{"formula": "Ag₂Ga₂Mg", "sg": "R3̄m, No. 166", "xc": "r2SCAN meta-GGA", "calculated VBM–CBM gap [eV]": 0.00}
{"formula": "ReS₆TaW", "sg": "Cm, No. 8", "case": "isolated sheet, 2 layers", "xc": "vdW-DF2", "calculated VBM–CBM gap [eV]": 0.63}
{"formula": "Ge₄Sr₃", "sg": "Immm, No. 71", "xc": "r2SCAN meta-GGA", "calculated VBM–CBM gap [eV]": 0.00}
{"formula": "F₇KYb₂", "sg": "Cmmm, No. 65", "xc": "r2SCAN meta-GGA", "calculated VBM–CBM gap [eV]": 1.01}
{"formula": "N₅Nb₄", "sg": "I4/m, No. 87", "case": "-0.8% biaxial strain in the (001) plane", "xc": "HSEsol", "calculated VBM–CBM gap [eV]": 0.00}
{"formula": "Sr₁.₃₃₃Ba₀.₆₆₇Ti₆O₁₃", "sg": "C2/m, No. 12", "case": "disordered solid solution", "xc": "HSE06 hybrid DFT", "calculated VBM–CBM gap [eV]": 1.38}
{"formula": "Ba₂O₃Zn", "sg": "Immm, No. 71", "xc": "evGW0@r2SCAN", "calculated VBM–CBM gap [eV]": 3.32}
{"formula": "Ca₂Ga₂O₅", "sg": "Pbca, No. 61", "xc": "HSE06 hybrid DFT", "calculated VBM–CBM gap [eV]": 4.91}
{"formula": "Ge₃PdSr", "sg": "I4mm, No. 107", "observed": "band gap 0 eV (BaNiSn3 type, a metal, no gap)", "xc": "r2SCAN meta-GGA", "calculated VBM–CBM gap [eV]": 0.00}
{"formula": "Ni5V2O8(OH)4", "sg": "C2/m", "xc": "HSE06 hybrid DFT", "calculated VBM–CBM gap [eV]": 3.73}
{"formula": "C₇H₇CuINO₂", "sg": "P2₁/c, No. 14", "xc": "HSE06 hybrid DFT", "calculated VBM–CBM gap [eV]": 1.97}
{"formula": "F₆ReTl", "sg": "R3̄m, No. 166", "xc": "HSE06 hybrid DFT", "calculated VBM–CBM gap [eV]": 1.81}